tetragonal Ag5Zn3 in P4/mmm, tetragonal by r2SCAN -> electronic density of states at the Fermi level N(EF) 0.27 per eV per atom
orthorhombic YCoGa4 in Pmma, orthorhombic by r2SCAN -> electronic density of states at the Fermi level N(EF) 0.26 per eV per atom
orthorhombic SnTaV2O8 in Cmmm, orthorhombic by r²SCAN+U -> electronic density of states at the Fermi level N(EF) 0.13 per eV per atom
LaYAu in P4/nmm by r2SCAN -> electronic density of states at the Fermi level N(EF) 0.91 per eV per atom
monoclinic Ca2Ni2Al in C2/c, monoclinic by r2SCAN -> electronic density of states at the Fermi level N(EF) 0.45 per eV per atom
tetragonal La5Sb2NSe in P4/mmm, tetragonal by r²SCAN+rVV10 -> electronic density of states at the Fermi level N(EF) 0.75 per eV per atom
Zr2NiP in Amm2 by r2SCAN -> electronic density of states at the Fermi level N(EF) 0.68 per eV per atom
tetragonal V2Ni9Si in P4/mmm, tetragonal by r2SCAN -> electronic density of states at the Fermi level N(EF) 0.82 per eV per atom
orthorhombic La6Au5Zn in Immm, orthorhombic by r2SCAN -> electronic density of states at the Fermi level N(EF) 0.69 per eV per atom
monoclinic Ca3YV4O12 in Pm, monoclinic by r²SCAN+U -> electronic density of states at the Fermi level N(EF) 0.094 per eV per atom
La2FeIr3P4 in P-4m2 by r2SCAN -> electronic density of states at the Fermi level N(EF) 0.47 per eV per atom
cubic Nb6FeAl in Pm-3, cubic by r2SCAN -> electronic density of states at the Fermi level N(EF) 0.76 per eV per atom